According to r2SCAN, SrOsO4(OH)2 [P1] has a volume of the unit cell of 141.4 Å³ and a number of atoms in the cell of 10.

According to r2SCAN, Mg2AuCu3 [R-3m] has a volume of the unit cell (hexagonal axes) of 273.3 Å³, a number of formula units Z of 3 and a volume per atom of 15.18 Å³.

According to r2SCAN, Ga5Al3GeO14 [P1, #1] has a volume of the unit cell (23 atoms) of 213.9 Å³.

According to EAM (force field), TiWCu2 [P4mm, #99] (remark: doubtful: it relaxed to a cell whose proportions differ from the given one's by over 8%) has a volume of the unit cell (Z = 1) of 58.15 Å³ and a volume per atom of 14.54 Å³.

At the rVV10 level, Zr2VSe6 [C2/m, #12] shows a volume of the unit cell of 449.8 Å³ and a number of formula units Z of 2.

At the PET-MAD-S 1.6 (machine-learned potential) level, SrPtZnAs2 [I-4m2, #119] shows a volume of the unit cell of 207.8 Å³ and a number of formula units Z of 2.

According to PBEsol, Ga4NAs3 [Pmm2, #25] has a volume of the unit cell of 154.8 Å³ and a number of formula units Z of 1.

At the rVV10 level, TaWTe4 [P-6m2] shows a volume of the unit cell (Z = 1) of 164.6 Å³ and a volume per atom of 27.44 Å³.

According to r2SCAN, Rb2InBiI6 [R-3, #148] has a volume of the unit cell (hexagonal axes, Z = 3) of 1459 Å³ and a volume per atom of 48.63 Å³.

According to PET-MAD-S 1.6 (machine-learned potential), Zr7In [Fm-3m, #225] has a volume of the unit cell (32 atoms) of 734.4 Å³.

According to HSE06+D3(BJ), C8H8OS2 [P-1] (remark: doubtful: the cell isn't fully relaxed) has a volume of the unit cell (38 atoms) of 393.0 Å³.

At the PET-OMat-S (machine-learned potential) level, Ba4SiGeO8 [Pmn21, #31] shows a volume of the unit cell of 479.7 Å³, a number of formula units Z of 2 and a volume per atom of 17.13 Å³.

At the r2SCAN+rVV10 level, Cs2HgNiCl6 [I4/mmm, #139] shows a volume of the unit cell (20 atoms) of 522.8 Å³.

According to PBE+U, Na3Mn2FeO6 [P-1, #2] has a volume of the unit cell (12 atoms) of 133.9 Å³.

According to PET-MAD-S 1.6 (machine-learned potential), ordered In0.5Ga0.5Te [I4/mcm, #140] has a volume of the unit cell (16 atoms) of 500.2 Å³.

At the r2SCAN level, magnesium orthophosphate [Cmce, #64] shows a volume of the unit cell (Z = 4) of 511.7 Å³.

According to r2SCAN, Y2Rh2Cu [Immm, #71] has a volume of the unit cell (10 atoms) of 192.6 Å³.

At the revTPSS level, NiCd4 [Im-3m, #229] shows a volume of the unit cell of 212.8 Å³ and a number of atoms in the cell of 10.

At the r2SCAN level, KTaB2O6 [Pmc21, #26] shows a volume of the unit cell of 537.2 Å³ and a number of atoms in the cell of 40.

At the HSE06 level, Ga6O [R-3m, #166] shows a volume of the unit cell (hexagonal axes, 42 atoms) of 871.6 Å³.

At the PET-OMat-S+D3(BJ) (machine-learned potential) level, platinum disulphide [P63mc, #186] shows a volume of the unit cell of 110.1 Å³, a number of formula units Z of 2 and a volume per atom of 18.35 Å³.

At the GFN1-xTB (tight binding) level, WNb2ReS8 [Pmm2, #25] (remark: doubtful: it relaxed to a cell whose proportions differ from the given one's by over 8%) shows a volume of the unit cell of 193.1 Å³ and a number of atoms in the cell of 12.

At the PBEsol level, ZrPdSi2 [Pmc21, #26] shows a volume of the unit cell (8 atoms) of 127.5 Å³.

At the r2SCAN level, HfNbCr4 [F-43m] shows a volume of the unit cell (Z = 4) of 340.1 Å³.

At the PBEsol level, caesium uranate [I4/mmm, #139] shows a volume of the unit cell (14 atoms) of 283.0 Å³.

According to r2SCAN, Lu2Ni3Si [P63/mmc, #194] has a volume of the unit cell (Z = 2) of 175.7 Å³.

According to PET-MAD-S 1.6 (machine-learned potential), hafnium(IV) sulfide [Fd-3m, #227] has a volume of the unit cell (Z = 16) of 1111 Å³ and a volume per atom of 23.14 Å³.

At the r2SCAN level, Fe2Mn3Pt2Ni [Pmm2] shows a volume of the unit cell (8 atoms) of 109.1 Å³.

According to HSE06, Cs16Lu5Al11O32 [P1, #1] has a volume of the unit cell (64 atoms) of 1216 Å³.

According to r2SCAN+rVV10, Ca3CN [C2/m, #12] has a volume of the unit cell of 456.2 Å³ and a number of formula units Z of 4.

According to r2SCAN, Sc3ZrSb2 [P-4m2, #115] has a volume of the unit cell (6 atoms) of 139.5 Å³.

At the r2SCAN level, MgCdZnO3 [P3m1, #156] shows a volume of the unit cell (Z = 1) of 79.03 Å³.